Calculated properties

| Formula | Symmetry | Theory | Volume of the unit cell (12 atoms) [Å³] |
|---|---|---|---|
| Sn2GeHfO8 | Pmmm | r²SCAN | 138.6 |